HSE06+SOC run on MgCd2Se3 (Imm2), electrons finished: Seebeck coefficient at 600 K (doping 1e+18 per cm³) = -346 μV/K, Seebeck coefficient at 600 K (doping 1e+19 per cm³) = -164 μV/K, Seebeck coefficient at 600 K (doping 1e+20 per cm³) = -50 μV/K
HSE06+SOC run on BaAl4S7 (Pmn21, no. 31), p-type conduction finished: Seebeck coefficient at 600 K (doping 1e+18 per cm³) = 678 μV/K, Seebeck coefficient at 600 K (doping 1e+19 per cm³) = 480 μV/K, Seebeck coefficient at 600 K (doping 1e+20 per cm³) = 282 μV/K, Seebeck coefficient at 600 K (doping 1e+21 per cm³) = 97 μV/K